Task: estimate the r²SCAN result for the 119Sn Mössbauer spectrum of cubic Ca12Zn6Sn (#204).
Answer: chemical isomer shift of tin relative to SnO2 or CaSnO3 1.80 mm/s and Sn quadrupole splitting 0.00 mm/s

Task: estimate the r²SCAN+rVV10 result for hexagonal LaGa2 (10-12) deposited on trigonal BaMg2P2 (10-11).
Answer: dipole potential step across the interface 1.60 eV